Computed values

At the vdW-DF-C09 level, rhombohedral CaSnO3 in R-3 shows a unit cell volume (hexagonal axes, Z = 6) of 408.2 Å³. At the MS2 level, Pd in Fm-3m shows a unit cell volume (4 atoms) of 58.42 Å³. At the r2SCAN+rVV10 level, orthorhombic LaTl2Bi2 in Cmcm shows a unit cell volume of 637.4 Å³ and a number of formula units Z of 4. According to PBEsol, TaHfC2 in R3m has a unit cell volume (hexagonal axes) of 141.8 Å³, a number of formula units Z of 3 and a volume per atom of 11.82 Å³. According to r2SCAN+D4, trigonal PrRhI in P-3m1 has a unit cell volume (6 atoms) of 187.3 Å³ and a volume per atom of 31.21 Å³. At the r2SCAN+D4 level, Cd2GeI6 in P-3m1 shows a unit cell volume (Z = 1) of 329.5 Å³. At the HSE06 level, Ba5Ta4O15 in P-3m1 shows a unit cell volume of 344.1 Å³ and a number of formula units Z of 1. At the r2SCAN level, monoclinic TiTaCr in C2/c shows a unit cell volume (144 atoms) of 2328 Å³. At the r2SCAN level, tetragonal Er2Cu2In in P4/mbm shows a unit cell volume (10 atoms) of 202.8 Å³. At the PBEsol level, SrCd2CO in P3m1 shows a unit cell volume (Z = 1) of 86.82 Å³. At the PET-OMat-S (machine-learned potential) level, In2ZnN in Cmcm shows a unit cell volume of 284.6 Å³ and a number of atoms in the cell of 16. At the HSE06 level, tetragonal MgPd5Sn in P4/mmm shows a unit cell volume (7 atoms) of 118.6 Å³. According to SevenNet-0 (machine-learned potential), hexagonal PbBi in P-6m2 has a unit cell volume (Z = 1) of 63.64 Å³. According to r2SCAN, orthorhombic WMoIrCu5 in Amm2 has a unit cell volume of 209.4 Å³ and a number of formula units Z of 2. According to r2SCAN+rVV10, trigonal LaPaN2Se in P3m1 has a unit cell volume (5 atoms) of 97.00 Å³ and a volume per atom of 19.40 Å³. At the r2SCAN level, cubic EuPtGe in P213 shows a unit cell volume (12 atoms) of 278.9 Å³ and a volume per atom of 23.24 Å³. According to PBEsol, cubic Ti3SnC in Pm-3m has a unit cell volume of 73.85 Å³ and a number of formula units Z of 1. According to rVV10, orthorhombic C8H6Br2N2 in Pca21 has a unit cell volume of 843.9 Å³ and a number of formula units Z of 4. At the PBEsol level, Ga6InP6Sb in R3m shows a unit cell volume (hexagonal axes) of 922.5 Å³ and a number of formula units Z of 3. According to HSE06, Ba2HgBiSb in P21/m has a unit cell volume of 393.0 Å³ and a number of formula units Z of 2. According to LDA, PdFe in Pm-3m (remark: not the ground state) has a unit cell volume of 26.07 Å³ and a number of formula units Z of 1. At the PET-OMAD-S (machine-learned potential) level, W2MoO9 in Cmmm shows a unit cell volume of 360.2 Å³ and a number of atoms in the cell of 24. At the r2SCANh level, HoPt2 in Fd-3m shows a unit cell volume (Z = 8) of 437.8 Å³ and a volume per atom of 18.24 Å³. According to r2SCAN, CuSnSb2 in I-42d has a unit cell volume (16 atoms) of 472.6 Å³.